Sr₂AgGa₇ (space group P4̄m2) by r²SCAN → permittivity at 633 nm (ε1) 1.1, permittivity at 633 nm (ε2) 25
V₆Mo₅Pd (space group Immm) by r²SCAN → permittivity at 633 nm (ε1) -7.4, permittivity at 633 nm (ε2) 32
Ca₂Ni₆BP (space group R3̄m) by r²SCAN → permittivity at 633 nm (ε1) -4.8, permittivity at 633 nm (ε2) 14
RhSnS₃ (space group P2₁/m) by r2SCAN+rVV10 → permittivity at 633 nm (ε1) 6.6, permittivity at 633 nm (ε2) 13